First-principles data

Crystal & Symmetry & Theory & Remark & Result \\
\hline
nickel monoboride & P6_3/mmc & r2SCAN+rVV10 & - & volume of the unit cell 33.39 Å³; number of formula units Z 2 \\
Ca2Pd7In12 & P-6 & r2SCAN & - & volume of the unit cell 444.8 Å³; number of atoms in the cell 21 \\
Bi2TeI & R-3m & PBE+D3(BJ) & - & volume of the unit cell (hexagonal axes) 878.5 Å³; number of formula units Z 6 \\
InGa3AlP5 & R3m & PET-OMAD-S (machine-learned potential) & - & volume of the unit cell (hexagonal axes) 636.3 Å³; number of formula units Z 3 \\
Sc2FeH2 & I4/mmm & r2SCAN & - & volume of the unit cell (10 atoms) 124.7 Å³ \\
BaSrCuO3 & Imm2 & PBE & - & volume of the unit cell (12 atoms) 197.1 Å³; volume per atom 16.42 Å³ \\
Ce2TaPO8 & Cm & PBE & - & volume of the unit cell 298.9 Å³; number of formula units Z 2; volume per atom 12.46 Å³ \\
gamma-calcium sulphate & P6_222 & PBE & - & volume of the unit cell (18 atoms) 274.9 Å³ \\
SrCr3Ga5 & P4/nmm & r2SCAN & - & volume of the unit cell (Z = 4) 636.1 Å³ \\
W3Mo3Al2 & R32 & r2SCAN & - & volume of the unit cell (hexagonal axes) 365.6 Å³; number of formula units Z 3 \\
YZnPb & P6_3/mmc & PBEsol & - & volume of the unit cell (Z = 4) 279.5 Å³ \\
tellurium tetrachloride & C2/c & r2SCAN & - & volume of the unit cell 2557 Å³; number of formula units Z 16 \\
Nb2CO & R-3m & MACE-MPA-0 (machine-learned potential) & - & volume of the unit cell (hexagonal axes, Z = 3) 138.7 Å³ \\
CsCl-type cesium bromide & - & PBE & - & volume of the unit cell (2 atoms) 84.54 Å³; volume per atom 42.27 Å³ \\
PbV2O7 & Pa-3 & r2SCAN & - & volume of the unit cell 720.4 Å³; number of formula units Z 4 \\
SnAlAsSe & P4/mmm & PBE & - & volume of the unit cell 92.11 Å³; number of atoms in the cell 4 \\
indium(III) phosphate & I4_1/amd & MS2 & - & volume of the unit cell 264.3 Å³; number of formula units Z 4 \\
Ta2NbMo2C5 & I4/mmm & PBE & - & volume of the unit cell (Z = 2) 218.5 Å³ \\
Cr2FeCoO6 & R3 & PBEsol & - & volume of the unit cell (hexagonal axes, Z = 3) 279.6 Å³; volume per atom 9.321 Å³ \\
Fe3Si & I4/mmm & r2SCAN & doubtful & volume of the unit cell 88.84 Å³; number of atoms in the cell 8 \\
Ga3AsN2 & P3m1 & PET-OMat-S (machine-learned potential) & - & volume of the unit cell (6 atoms) 90.99 Å³ \\
Ca2Au3Si & R-3m & HSE06 & - & volume of the unit cell (hexagonal axes, Z = 3) 365.3 Å³ \\
InAl3O6 & R3 & r2SCAN & - & volume of the unit cell (hexagonal axes) 282.6 Å³; number of formula units Z 3 \\
K4ZnSb2 & R-3m & HSE06 & - & volume of the unit cell (hexagonal axes) 914.2 Å³; number of atoms in the cell 21; volume per atom 43.53 Å³ \\
lambda-manganese dioxide & - & CHGNet 0.3.0+D3(BJ) (machine-learned potential) & - & volume of the unit cell 549.9 Å³; number of atoms in the cell 48 \\
Ca3IrO6 & R-3 & r2SCAN & - & volume of the unit cell (hexagonal axes, Z = 6) 827.4 Å³ \\
Si2SSe3 & C2 & r2SCAN & - & volume of the unit cell 305.6 Å³; number of formula units Z 2; volume per atom 25.47 Å³ \\
MoCo3Ni3 & R3 & r2SCAN & - & volume of the unit cell (hexagonal axes, Z = 3) 237.3 Å³ \\
LaNiPb3 & Cmmm & r2SCAN & - & volume of the unit cell 538.2 Å³; number of atoms in the cell 20; volume per atom 26.91 Å³ \\
silicon carbide & R3m & Tersoff (force field) & doubtful: it relaxed to a cell whose proportions differ from the given one's by over 8% & volume of the unit cell (hexagonal axes) 259.7 Å³; number of atoms in the cell 24 \\
titanium trisulfide & P2_1/m & PBE+D3(BJ) & - & volume of the unit cell (8 atoms) 142.1 Å³ \\
Be2Zn5S4Se3 & R3m & PBEsol & - & volume of the unit cell (hexagonal axes, 42 atoms) 800.9 Å³; volume per atom 19.07 Å³ \\